Simulation summary

Q: What does r²SCAN+rVV10 give for CsLiTlI3 [Cmcm, No. 63]?
A: The energy above hull is 27 meV/atom, the cohesive energy is 2.79 eV/atom, the density is 4.73 g/cm³ and the formation energy with spin-orbit coupling is -1.234 eV/atom.